Calculated properties

When Zn4CdMgSe6 in P3m1 is calculated with PET-OMAD-S (machine-learned potential), the unit-cell volume is 287.0 Å³, the number of formula units Z is 1 and the volume per atom is 23.92 Å³.